Calculated properties

V3W5 (P4/mmm)
functional: SCAN+rVV10
unit cell volume (8 atoms): 116.6 Å³

YOs2GeAs (I4mm)
functional: SG4
unit cell volume (Z = 2): 174.1 Å³

Zn4Se3S (P-43m)
functional: AM05
unit cell volume (8 atoms): 177.9 Å³
volume per atom: 22.24 Å³

Pd5ZnP (P4/mmm)
functional: DFT-PBEsol
cell volume (Z = 1): 100.9 Å³

RhAuSn2 (P-3m1)
functional: DFT-PBEsol
unit cell volume: 81.23 Å³
number of atoms in the cell: 4
volume per atom: 20.31 Å³

Yb6Ni3Al7O24 (R-3c)
functional: r2SCAN+U
unit-cell volume (hexagonal axes, Z = 6): 2573 Å³

Mg3ZnSTe3 (Pmm2)
functional: DFT-r2SCAN
unit cell volume: 235.6 Å³
number of atoms in the cell: 8
volume per atom: 29.44 Å³

CaIn3 (Pm-3m)
functional: DFT-r2SCAN
cell volume (4 atoms): 102.9 Å³
volume per atom: 25.72 Å³

Ga6P2AsSb3 (P3m1)
functional: DFT-PBEsol
cell volume: 296.2 Å³
number of atoms in the cell: 12
volume per atom: 24.69 Å³

BiSBr (P-3m1)
functional: rev-vdW-DF2
cell volume: 179.0 Å³
number of formula units Z: 2

Mg4CdTe5 (P3m1)
functional: r2SCAN+rVV10
volume of the unit cell: 673.4 Å³
number of atoms in the cell: 20

Y2PTe2O (P-3m1)
functional: MACE-MPA-0 (machine-learned potential)
cell volume V: 129.9 Å³
number of formula units Z: 1

NiCoO2 (R-3m)
functional: DFT-PBEsol
unit cell volume (hexagonal axes, 12 atoms): 111.7 Å³

Si2GeO6 (C2)
functional: rigid-ion Morse (force field)
volume of the unit cell (18 atoms): 247.4 Å³

RbSb5S8 (Cm)
functional: r2SCAN+rVV10
cell volume V: 749.6 Å³
number of atoms in the cell: 28
volume per atom: 26.77 Å³

Zr5Ge3 (P63/mcm)
functional: MS2
unit cell volume (Z = 2): 312.2 Å³